* BaGe2P2 in P42mc: r2SCAN net magnetic moment 0.00 μB per atom
* Bi1 Cl2 Lu1 O2 in R3m: HSE06 theoretical band gap 4.48 eV